First-principles data

Calculations on CsSn2I5 (Cmmm) with HSE06 yield a calculated band gap Eg of 1.13 eV. Calculations on Sb4Te3Se3 (Cm) with r²SCAN + SOC (remark: The undoped crystal's own electrons and holes change the coefficient by 10 μV/K or more up to 10¹⁸ per cm³ at 300 K, up to 10¹⁹ at 600 K and up to 10²⁰ at 900 K, and the second set's often at heavier doping and lower temperature too. Those values hang on the gap, and on giving electrons and holes the same relaxation time. r2SCAN usually makes a gap too narrow. HSE06 gives these bands a gap of 0.06 eV) yield an electrical conductivity divided by relaxation time (undoped, third-best conducting axis, 300 K) of 0.15 ×10¹⁸ per Ω m s, an electrical conductivity divided by relaxation time (undoped, third-best conducting axis, 600 K) of 0.49 ×10¹⁸ per Ω m s and an electrical conductivity divided by relaxation time (undoped, third-best conducting axis, 900 K) of 1.2 ×10¹⁸ per Ω m s. With r²SCAN+rVV10, we obtain for CaNb3O6 (Immm) a K0 of 191 GPa. Calculations on BiNbSe (C2/m) with r²SCAN yield a nearest-neighbour Nb–Se distance of 2.58 Å and a nearest-neighbour Bi–Nb distance of 3.06 Å. Calculations on Y3NiAl3Ge2 (P-62m) with MACE-MPA-0 (machine-learned potential) yield an E_form of -0.76 eV/atom. Calculations on Pmn21 Cu2CdSiS4(010) on P-3m1 HfS2(0001) with r²SCAN+rVV10 with HSE06 band edges yield a valence band step from HfS2 to Cu2CdSiS4 of 0.82 eV and a conduction band step from HfS2 to Cu2CdSiS4 of 1.33 eV. With r²SCAN+rVV10, we obtain for triclinic NbS3 (temp. 300 K) a median group velocity of heat-carrying phonons along the direction of lowest thermal conductivity of 1.5 km/s and a median heat-carrier lifetime in the least thermally conductive direction of 67 ps. Calculations on CsEr6CI12 (R-3) with r²SCAN+rVV10 yield a me* of 2.70 m_e.